{"formula": "Cu9O2(PO4)4(OH)2", "sg": "No. 2", "xc": "r²SCAN+U", "maximum spin moment within an atomic sphere [μB]": 0.73}